Computed values

Crystal; Symmetry; Functional; Result
Cr1 V8; I4/mmm, #139; hybrid DFT (HSE06); "volume of the unit cell (Z = 2) 230.5 Å³; volume per atom 12.81 Å³"
SrCdAsI; R-3m; rVV10; "conventional cell volume (hexagonal axes, 24 atoms) 794.2 Å³; volume per atom 33.09 Å³"
Al6 Ta1 Ti1; Cmmm, #65; DFT-PBEsol; "cell volume V 250.1 Å³; number of atoms in the cell 16; volume per atom 15.63 Å³"
Ag1 B1 Hg2 S4; I-4, #82; PET-OMat-S (machine-learned potential); conventional cell volume (Z = 2) 341.8 Å³
Zn9Ge8Ta2O30; R3; DFT (r2SCAN); conventional cell volume (hexagonal axes, Z = 3) 1489 Å³
pyrite-type titania; -; DFT-PBEsol; "unit cell volume 113.7 Å³; number of formula units Z 4"
Nb1 O6 Pb2 Zr1; P4/mmm, #123; PET-OMAD-S (machine-learned potential); "cell volume V (Z = 1) 137.0 Å³; volume per atom 13.70 Å³"
Li2HfTiRh2Pb2; P-4m2; DFT (r2SCAN); "unit-cell volume 132.7 Å³; number of formula units Z 1"
Mo1 Se8 W3; P-6m2, #187; r²SCAN+D4; cell volume V (12 atoms) 249.7 Å³
Nb1 Se4 Tl3; I-43m, #217; PET-MAD-S 1.6 (machine-learned potential); "conventional cell volume 506.4 Å³; number of atoms in the cell 16"
Hf3 Si4 Ti3; Amm2, #38; DFT-PBEsol; "volume of the conventional unit cell 324.2 Å³; number of atoms in the cell 20"
Ir1 Y3; Pnma, #62; DFT (r2SCAN); "unit cell volume 434.6 Å³; number of formula units Z 4"
ilmenite-type ZnTiO3; R-3; rigid-ion Morse (force field); "unit-cell volume (hexagonal axes) 310.7 Å³; number of formula units Z 6"
Nb4 Ru1 Ta5; P4/mmm, #123; DFT-PBEsol; volume of the conventional unit cell (Z = 1) 171.1 Å³
Tl2HgHfSe4; C2/c; DFT (r2SCAN); conventional cell volume (Z = 4) 893.8 Å³
Au6 Ge1 Sn1; Pmm2, #25; DFT-PBE; "cell volume 152.7 Å³; number of formula units Z 1; volume per atom 19.08 Å³"
NaLaOsO6; P312; DFT (r2SCAN); "cell volume 128.3 Å³; number of formula units Z 1"
wurtzite magnesium telluride; -; vdW-DF-cx; "conventional cell volume (Z = 2) 135.6 Å³; volume per atom 33.89 Å³"
Ba1 Ce1 S3; Pnma, #62; r²SCAN+rVV10; "unit-cell volume 564.8 Å³; number of formula units Z 4"
Ba1 Mo1 O6 Sb1; P312, #149; DFT-PBEsol; "unit cell volume (Z = 1) 139.4 Å³; volume per atom 15.49 Å³"
Cd1 F6 Mg1 Rb2; Fm-3m, #225; WC; "volume of the conventional unit cell 608.9 Å³; number of formula units Z 4; volume per atom 15.22 Å³"
CsCl-type thallous iodide; Pm-3m, #221; PET-MAD-S 1.6 (machine-learned potential); "cell volume V 77.14 Å³; number of formula units Z 1; volume per atom 38.57 Å³"
Ti2GeC MAX phase; P63/mmc; revPBE+D3; "unit cell volume 101.6 Å³; number of formula units Z 2"
Au2 Na3 Sn4; C2/m, #12; DFT (r2SCAN); "unit-cell volume 448.7 Å³; number of formula units Z 2; volume per atom 24.93 Å³"